Computed values

Formula & Symmetry & System & Method & Remark & Result \\
\hline
YPd5Ga2 & I4/mmm & - & r2SCAN & - & reflectance at a wavelength of 450 nm 52 %; reflectance at a wavelength of 550 nm 47 %; reflectance at a wavelength of 633 nm 49 %; reflectance at a wavelength of 650 nm 49 % \\
KHgSb & P63/mmc & holes & HSE06+SOC & - & Seebeck coefficient α for a doping density of 1e+18/cm³ at 600 K -98 μV K⁻¹; Seebeck coefficient α for a doping density of 1e+19/cm³ at 600 K 278 μV K⁻¹; Seebeck coefficient α for a doping density of 1e+20/cm³ at 600 K 196 μV K⁻¹; Seebeck coefficient α for a doping density of 1e+21/cm³ at 600 K 51 μV K⁻¹ \\
Cu2Br3 & Imm2 & - & HSE06 & - & calculated energy gap for one spin direction 3.92 eV \\
Hf$_{5}$Si$_{3}$ on InGaAs$_{2}$ (001) & - & - & r2SCAN with HSE06 band edges & this method failed its lab check & barrier height Φ$_{Bn}$ -0.05 eV; barrier height Φ$_{Bp}$ 0.57 eV \\
Mg$_{2}$AuBaSi & I4mm, no. 107 & - & WC & - & DOS near E$_{F}$ (about ±0.2 eV) 0.402 states/eV per atom \\
SrZrZn4 & P6/mmm & - & r2SCAN & - & Fermi-level DOS projected onto Sr 4d orbitals (per eV per Sr atom) 0.60; Fermi-level DOS projected onto Zr 4d orbitals (per eV per Zr atom) 0.89; Fermi-level DOS projected onto Zn 3d orbitals (per eV per Zn atom) 0.009 \\
La3Co2C3 & Cm & - & r2SCAN & - & net spin moment 0.00 Bohr magnetons per atom \\
P3221 CaIr2P2(10-10) on P42/nmc HfO2(101) & - & - & r2SCAN+rVV10 with HSE06 band edges & - & hole barrier from the film into the substrate 4.04 eV; electron barrier from the substrate into the film -1.60 eV \\
ZnAuPdMg & F$\bar{4}$3m, no. 216 & - & r2SCAN & - & formation energy from the elements -0.54 eV per atom \\
Sn$_{2}$In$_{3}$Ag$_{4}$ & C2/m, no. 12 & - & r2SCAN & - & unscreened intraband plasma energy 6.34 eV; minimum Drude plasma frequency over polarization directions 5.63 eV; lowest bulk plasmon energy 10.64 eV; plasmonic quality factor −ε$_{1}$/ε$_{2}$ at 633 nm 1.1; solar-weighted absorptance of an optically thick sample 21 %; light transmittance τ$_{v}$ of a 10 nm layer 20 % \\
ZrGa$_{3}$I$_{7}$ & Cm, no. 8 & - & r2SCAN+rVV10 & - & E_above_hull 82 meV per atom; cohesive energy (E$_{coh}$) 2.90 eV per atom; mass per unit volume 4.73 g/cm3; formation energy E$_{f}$ calculated with spin–orbit coupling (SOC) -0.590 eV per atom \\
Ba$_{2}$Sb$_{2}$O$_{2}$Se$_{3}$ & C2/m, no. 12 & - & r2SCAN+SOC & The undoped crystal's own electrons and holes change the coefficient by 10 μV/K or more up to 10¹⁸ per cm³ at 900 K, and the second set's often at heavier doping and lower temperature too. Those values hang on the gap, and on giving electrons and holes the same relaxation time. r2SCAN usually makes a gap too narrow. HSE06 gives these bands a gap of 1.39 eV & intrinsic carrier density at 600 K 2e+15 per cm³; intrinsic carrier density at 900 K 1.4e+17 per cm³ \\
ZnAu$_{2}$Sr$_{2}$Si$_{5}$ & Amm2, no. 38 & - & HSE12+SOC & doubtful & formation energy referenced to the I4mm phases of SrAuZn$_{3}$ and SrAuSi$_{3}$ 36.88 meV per atom \\
Li$_{4}$Be$_{3}$As$_{3}$O$_{12}$Cl & P$\bar{4}$3n, no. 218 & - & r2SCAN & - & bulk/shear modulus ratio 1.69; longitudinal sound velocity 6.26 km/s; transverse sound velocity 3.60 km/s; mean acoustic wave velocity 3.99 km/s; T$_{D}$ 518 K; amorphous limit of the lattice thermal conductivity 1.4 W/(m·K) \\
lead selenide (PbSe) & Pm$\bar{3}$m, no. 221 & - & r2SCAN+rVV10 & has imaginary modes & minimum phonon frequency (negative if imaginary) -96 1/cm; maximum phonon frequency 145 1/cm \\
ordered ZnBr$_{1.5}$Cl$_{0.5}$ & Pmm2, no. 25 & - & r2SCAN+rVV10 shifted to the HSE06 gap & - & index of refraction along a at a wavelength of 589 nm 1.89; refractive index along the b axis at 589 nm 1.92; refractive index along the c axis at 589 nm 1.91 \\
W3RuS4 & P-1 & - & PBEsol & - & Θ$_{D}$ (elastic) 371.1 K \\
Mn$_{2}$Ba$_{2}$OSe$_{2}$F$_{2}$ & I4/mmm, no. 139 & - & r2SCAN & - & E_above_hull 0.0 meV per atom; cohesive energy (E$_{coh}$) 4.82 eV per atom; mass per unit volume 5.54 g/cm3 \\
chalcopyrite SnMgSb$_{2}$ & - & free holes & r2SCAN+SOC & The undoped crystal's own electrons and holes change the coefficient by 10 μV/K or more up to 10¹⁹ per cm³ at 900 K, and the second set's often at heavier doping and lower temperature too. Those values hang on the gap, and on giving electrons and holes the same relaxation time. r2SCAN usually makes a gap too narrow. HSE06 gives these bands a gap of 0.85 eV & Seebeck coefficient α for a doping density of 1e+18/cm³ at 600 K 523 μV K⁻¹; Seebeck coefficient α for a doping density of 1e+19/cm³ at 600 K 332 μV K⁻¹; Seebeck coefficient α for a doping density of 1e+20/cm³ at 600 K 161 μV K⁻¹; Seebeck coefficient α for a doping density of 1e+21/cm³ at 600 K 58 μV K⁻¹ \\
chalcopyrite copper aluminum disulfide & I$\bar{4}$2d, no. 122 & Mn$_{\mathrm{Cu}}$ defect & r2SCAN with HSE06 band edges & - & (1+/0) thermodynamic transition level above the valence band edge 2.52 eV; (1+/0) thermodynamic transition level below the conduction band edge 0.64 eV \\
BiAu$_{3}$Ba$_{4}$ & I4/mmm, no. 139 & - & r2SCAN & - & reflectance at a wavelength of 450 nm 31 %; reflectance at a wavelength of 550 nm 49 %; reflectance at a wavelength of 633 nm 51 %; reflectance at a wavelength of 650 nm 51 % \\
Ca2MgZn & Cmcm & - & r2SCAN & - & B$_{0}$ 31 GPa \\
C$_{8}$H$_{9}$FN$_{6}$O & P$\bar{1}$, no. 2 & - & r2SCAN+rVV10 & - & E_above_hull 184 meV per atom; cohesive energy (E$_{coh}$) 4.87 eV per atom; mass per unit volume 1.66 g/cm3 \\
Ru$_{2}$PtBa$_{6}$O$_{12}$Cl$_{2}$ & P$\bar{3}$m1, no. 164 & - & r2SCAN & - & d$_{NN}$(Ru–O) 1.87 Å; d$_{NN}$(Pt–O) 2.02 Å; d$_{NN}$(Ba–O) 2.54 Å; d$_{NN}$(Ba–Cl) 3.16 Å \\
chalcopyrite BeGeN$_{2}$ & - & V$_{\mathrm{Be}}$ defect & r2SCAN with HSE06 band edges & - & zero-phonon line energy E$_{ZPL}$ for capture of an electron by the defect with charge -1 2.41 eV; structural relaxation energy after a defect of charge -1 captures an electron 0.64 eV; mean energy of the phonons coupled to electron capture by a center of charge -1 78 meV; Huang–Rhys factor (lower bound) for electron capture in the -1 charge state 8.3; classical ΔE$_{b}$ for nonradiative electron capture at charge -1 1.22 eV; emission peak energy for radiative electron capture in charge state -1 1.77 eV \\
In2IrO6 & P42/mnm & (100) surface, ending in O over 2 O & r2SCAN & - & magnetic moment within the atomic spheres of the uppermost Ir atoms 0.21 μB \\
cesium hexafluoroscandate (Cs$_{3}$ScF$_{6}$) & Fm$\bar{3}$m, no. 225 & - & r2SCAN & - & V/N 22.4 Å³/atom \\
Pt$_{2}$TaAg & Pmm2, no. 25 & - & PBEsol & - & B$_{0}$ 237 GPa \\
PtFeMg$_{2}$O$_{6}$ & R3, no. 146 & - & HSE06 & - & calculated energy gap for one spin direction 3.75 eV \\
Ca2AlCrF10 & P-1 & - & r2SCAN & - & largest local magnetic moment (spin contribution) 2.838 μB \\
NbNiGa & F-43m & - & r2SCAN & - & optical permittivity ε$_{opt}$ 29.0; ionic dielectric constant 7.54; refraction index 5.38; birefringence Δn 0.000; sub-bandgap reflectance 0.472; optical polarizability 10.0 Å³ per formula unit \\
FeSr$_{2}$O$_{3}$Br & P4/nmm, no. 129 & - & HSE06 & - & calculated minimum direct band gap 3.94 eV \\